First-principles data

Q: What does AM05 give for Hf4Mn [Ibam] (+1% biaxial strain in the (001) plane) (remark: doubtful: the smearing may have much effect on the result)?
A: The magnetic moment per atom is 0.1 μB/atom.

Q: What does r²SCAN give for intermetallic Ca2Cu7Zn3 [No. 10]?
A: The intensity reflection coefficient at 450 nm is 57 %, the intensity reflection coefficient at 550 nm is 75 %, the intensity reflection coefficient at 633 nm is 83 % and the intensity reflection coefficient at 650 nm is 84 %.

Q: What does r2SCAN+D3(BJ) give for Cl2 I4 P3 Rh3 [No. 8]?
A: The electron effective mass is 0.39 m₀.

Q: What does r2SCAN+rVV10 give for C13H10AgF3N4O3S [No. 2]?
A: The F 2p orbital occupancy per atom is 5.1 and the DOS-weighted average of E − E_VBM over occupied F 2p states is -6.81 eV.

Q: What does rVV10 give for H4 Hf2 S1 Se3 [No. 8] (remark: doubtful)?
A: The hole effective mass (harmonic mean over directions) is 0.293 m₀.

Q: What does PET-OMat-S (machine-learned potential) give for Ag2BiGaSe4 (silver bismuth gallium selenide) [No. 12] (remark: without LO-TO splitting)?
A: The top zone-centre optical mode is 166 cm^-1.

Task: estimate the r²SCAN result for Ho2NiGe6 (holmium nickel germanide) [No. 38].
Answer: real relative permittivity (n² − k²) at 633 nm -0.42 and ε″(633 nm) 24

Q: What does r2SCAN+rVV10 give for I6 K2 Se1 [No. 87]?
A: The average QTAIM atomic volume of K is 23.9 Å^3, the average QTAIM atomic volume of Se is 18.9 Å^3 and the average QTAIM atomic volume of I is 46.8 Å^3.

Task: estimate the r2SCAN with HSE06 band edges result for antisite sulfur on the nitrogen sublattice (SN) in C2 Ca1 N2 S2 [No. 15].
Answer: (2-/3-) charge transition level above the VBM 4.53 eV and (2-/3-) charge transition level below the CBM 0.07 eV

Task: estimate the r²SCAN result for intermetallic MoAl3 [No. 12].
Answer: C46 -14.5 GPa

Task: estimate the r²SCAN result for ZrIn2Al [I-4m2].
Answer: Zr 4d partial density of states at the Fermi level per eV per Zr atom 0.81, In 5s partial density of states at the Fermi level per eV per In atom 0.020, In 5p partial density of states at the Fermi level per eV per In atom 0.13 and Al 3p partial density of states at the Fermi level per eV per Al atom 0.16

Task: estimate the r²SCAN result for intermetallic Sc6In5Al [No. 65].
Answer: Sc 3d partial density of states at the Fermi level per eV per Sc atom 0.81, In 5s partial density of states at the Fermi level per eV per In atom 0.019, In 5p partial density of states at the Fermi level per eV per In atom 0.19 and Al 3p partial density of states at the Fermi level per eV per Al atom 0.18

Q: What does r²SCAN give for the (001) surface plane of intermetallic CePdIn4 [No. 63] (In termination above In and CePdIn and, on the other side, In termination above CePdIn)?
A: The mean surface energy γ is 1.01 J m-2 and the mean surface stress (f_xx + f_yy)/2 (tension positive) is 0.7 N/m.

Q: What does r²SCAN give for Al2 C1 O1 [No. 115]?
A: The V_zz(O) is -2.55 ×10²¹ V/m², the EFG asymmetry (O) is 0.00, the magnitude of C_Q(O) is 1.58 MHz and the highest ν_NQR(O) is 0.474 MHz.

Q: What does r2SCAN+U give for Ti21W2O48 (titanium tungsten oxide) [No. 25]?
A: The volume per atom is 11 A^3/atom.

Q: What does r2SCAN+rVV10 give for ordered K0.5Na1.5Al2Te3 [No. 12]?
A: The volume per atom is 31 A^3/atom.

Q: What does r2SCAN with HSE06 band edges give for a magnesium-for-copper substitution (MgCu) in stannite-type Cu2CdSnSe4 (remark: further charges may be stable)?
A: The (+/0) charge transition level above the VBM is 0.60 eV and the (+/0) charge transition level below the CBM is 0.00 eV.

In experiments on SrSO4 (Pnma), the density is 3.96 g/cm³ (288 to 298 K).
Q: What does r²SCAN give for celestine (SrSO4)?
A: The volumetric mass density is 3.96 g/cc.

Task: estimate the r2SCAN+rVV10 result for As20Ge15Se45Te20 glass (remark: a learned potential made the glass; this method failed its lab check; its conductivities tend to be low).
Answer: k_AF (T = 600 K) 0.131 W/mK

Q: What does r2SCAN+U give for NiC2O4 [P21/c]?
A: The energy separation to the next valence band of the same spin is 0.00 eV.

Task: estimate the r2SCAN+rVV10 result for Sn2BiSb (tin bismuth antimonide) [No. 166].
Answer: real relative permittivity (n² − k²) at 633 nm -39 and ε″(633 nm) 17

Task: estimate the r2SCAN+rVV10 result for intermetallic Sr2PtGa [No. 160].
Answer: wavelength of the dip in R(λ) 560 nm and R_min at the reflectivity dip 46 %

Q: What does LDA give for B1 Ga1 N1 P1 [No. 26]?
A: The E_f is -0.4 eV atom⁻¹.

Task: estimate the r²SCAN result for ordered Mg0.25Zn0.75Te [No. 215] (-1.5% biaxial strain parallel to (110)).
Answer: minimum optical phonon frequency ω_min at the Γ point (imaginary modes negative) 53.83 cm^-1, average electronic part of the relative permittivity 7.033 and long-wavelength index of refraction (isotropic average) 2.652